First-principles data

| crystal | symmetry | theory | result |
|---|---|---|---|
| FeOCl-type HfNCl | - | r2SCAN+rVV10 | unit cell volume (6 atoms) 114.3 Å³ |
| RaBa$_{2}$(O$_{2}$)$_{3}$ | I4/mmm, tetragonal | r²SCAN | unit cell volume (Z = 2) 308.2 Å³ |